Simulation summary

Calculations on MnBi2 (I4/mcm) with DFT (r2SCAN) yield a magnetic moment per formula unit of 0.00 μB.
With DFT (r2SCAN), we obtain for BiTi2O4 (Cc, No. 9) a total spin moment of 0.00 μB per formula unit.
Calculations on YTh2B6C3 (P6/mmm, No. 191) with DFT (r2SCAN) yield a magnetic moment of 0.00 μB per formula unit.
Calculations on ScIrBi (F-43m) with DFT (PBE) yield a magnetic moment per formula unit of 0.00 μB.
With DFT (r2SCAN), we obtain for Tl2CrVCl6 (C2, No. 5) a net moment per formula unit of 0.00 μB.
Calculations on GeSb (Fm-3m, No. 225) with DFT (PBEsol) yield a total spin moment of 0.00 μB/formula unit.
With r2SCAN+U+rVV10, we obtain for Ca2NiWO6 (P21/c) a total spin moment of 0.00 μB/formula unit.
With r2SCAN+rVV10, we obtain for cryolite-type Na3CuF6 (remark: the magnetic order is undecided) a net moment of 2.0 μB/formula unit.